r²SCAN predicts that Sc3AgC [#140] has an Im ε_inter at ħω = 0.5 eV of 30, an Im ε_inter at ħω = 0.75 eV of 16, an Im ε_inter at ħω = 1 eV of 13, an Im ε_inter at ħω = 1.25 eV of 11, an Im ε_inter at ħω = 1.5 eV of 13 and an Im ε_inter at ħω = 2 eV of 15.